a-Ge38Te29Se27Sb6 by r2SCAN+rVV10 (remark: a learned potential made the glass) => cv (harmonic, 100 K) 0.201 J/(g K), cv (harmonic, 150 K) 0.232 J/(g K), cv (harmonic, 200 K) 0.246 J/(g K), cv (harmonic, 250 K) 0.253 J/(g K), cv (harmonic, 300 K) 0.257 J/(g K), cv (harmonic, 400 K) 0.262 J/(g K)
amorphous La51Ti49 oxide by r2SCAN+rVV10 (remark: a learned potential made the glass) => cv (harmonic, 500 K) 0.506 J/(g K), cv (harmonic, 600 K) 0.521 J/(g K)
a-Te84Ge8Sb8 by r2SCAN+rVV10 (remark: a learned potential made the glass) => cv (harmonic, 500 K) 0.201 J/(g K), cv (harmonic, 600 K) 0.202 J/(g K)
Fe67B24Si9 amorphous alloy by DFT (r2SCAN) (remark: a learned potential made the glass) => cv (harmonic, 500 K) 0.546 J/(g K), cv (harmonic, 600 K) 0.557 J/(g K)
a-Ni45P23Si18Cu14 by DFT (r2SCAN) (remark: a learned potential made the glass) => cv (harmonic, 500 K) 0.503 J/(g K), cv (harmonic, 600 K) 0.510 J/(g K)
a-Se75As19Ge6 by r2SCAN+rVV10 (remark: a learned potential made the glass) => cv (harmonic, 100 K) 0.225 J/(g K), cv (harmonic, 150 K) 0.267 J/(g K), cv (harmonic, 200 K) 0.287 J/(g K), cv (harmonic, 250 K) 0.298 J/(g K), cv (harmonic, 300 K) 0.304 J/(g K), cv (harmonic, 400 K) 0.311 J/(g K)
a-Se58Si42 by r2SCAN+rVV10 (remark: a learned potential made the glass) => cv (harmonic, 100 K) 0.228 J/(g K), cv (harmonic, 150 K) 0.291 J/(g K), cv (harmonic, 200 K) 0.333 J/(g K), cv (harmonic, 250 K) 0.361 J/(g K), cv (harmonic, 300 K) 0.379 J/(g K), cv (harmonic, 400 K) 0.400 J/(g K)
a-Al2O3-P2O5-SiO2-B2O3 (19.8 mol% SiO2, 12.6 mol% P2O5 and 6.3 mol% B2O3, balance Al2O3) by r2SCAN+rVV10 (remark: a learned potential made the glass) => cv (harmonic, 500 K) 1.01 J/(g K), cv (harmonic, 600 K) 1.07 J/(g K)